Computed values

- hafnium titanium telluride Hf₂TiTe₆, neutral Te vacancy (next to 3 Hf) in a sheet, 27-atom supercell: HSEsol electron work function 4.62 eV
- titanium zinc antimonide Ti₅ZnSb₂ (I4/mcm, tetragonal), (1 0 0)-oriented surface, 10.4 Å thick film: HSE electron work function 4.24 eV
- Au-Sn-Bi compound Au₂SnBi (Pmmn, orthorhombic), (1 0 0)-oriented surface, 8.8 Å thick film: HSE electron work function 4.32 eV
- L12 ErPt₃(1 1 1): r²SCAN electron work function 4.52 eV
- dysprosium cobalt carbide DyCoC (P4₂/mmc, tetragonal), (1 0 0)-oriented surface, top layer Co₂C, then Dy₂C: r²SCAN electron work function 4.39 eV
- Fe3Ga4 (C2/m), (11-1) surface, ending in FeGa over FeGa and Ga: r²SCAN electron work function 4.11 eV
- brezinaite (Cr3S4) (C2/m), (100) surface: r²SCAN electron work function 5.93 eV
- zirconium tantalum germanide Zr₂Ta₃Ge₄ (P2₁/c, monoclinic), (1 0 0)-oriented surface, 13.0 Å thick film: HSE12 electron work function 4.60 eV
- yttrium silicide YSi₃ (I4/mmm, tetragonal), (1 0 1)-oriented surface: r²SCAN electron work function 4.42 eV
- calcium palladium silicide Ca₄Pd₄Si₃ (C2/c, monoclinic), (2 0 1̄)-oriented surface, top layer Ca, then Ca and Pd: r²SCAN electron work function 2.70 eV
- C1 Er5 Ge3(101̄0) (P6₃/mcm, hexagonal), top layer Er, then Ge: r²SCAN electron work function 3.17 eV
- tungsten beryllium boride W₄BeB₄ (C2/m, monoclinic), (1 1 2̄)-oriented surface: r²SCAN electron work function 4.72 eV
- C15b MgCu₄Sn(1 0 0), top layer 2 Cu, then Sn: r²SCAN electron work function 4.36 eV
- Ca-Cr-Al compound CaCr₂Al₁₀ (P4/nmm, tetragonal), (1 0 0)-oriented surface, top layer half a layer of Al, then 4 Al, CrAl, CrAl, 4 Al, 4 Al, Ca₂Cr₂Al₂, 4 Al, 4 Al, CrAl, CrAl, 4 Al, 4 Al and Ca₂Cr₂Al₂: r²SCAN electron work function 4.18 eV
- RhP3 (Im-3), (110) surface, ending in 2 P over 2 Rh: r²SCAN electron work function 4.88 eV
- Hf3O (R-3c), (10-10) surface: r²SCAN electron work function 3.20 eV
- Co2 P1 Si1(2 1 0) (P2₁/c, monoclinic), spin polarisation off: r²SCAN electron work function 4.92 eV
- lanthanum gallium bismuth nitride La₇GaBi₂N₂ (I4/mmm, tetragonal), (1 0 3)-oriented surface, top layer half a layer of La, then Bi: r2SCAN+rVV10 electron work function 3.01 eV
- Sr2MgReO6 (C2/m), (001) surface, ending in Mg over O: r²SCAN electron work function 2.67 eV
- cubic perovskite CsYbF₃(1 1 0), top layer 2 F, then CsYbF: r²SCAN electron work function 3.01 eV
- yttrium carbide Y₄C₅ (Pbam, orthorhombic), (2 0 1)-oriented surface: r2SCAN+rVV10 electron work function 2.52 eV
- Ni-Be compound Ni₅Be₆ (Immm, orthorhombic), (0 0 1)-oriented surface, spin polarisation off: r²SCAN electron work function 4.99 eV
- C1 N1 Ta4(011̄1) (P3̄m1, trigonal): r²SCAN electron work function 4.39 eV
- Yb-Pd-Al compound YbPdAl (Pnma, orthorhombic), (1 0 0)-oriented surface, top layer Yb, then Al: r²SCAN electron work function 2.73 eV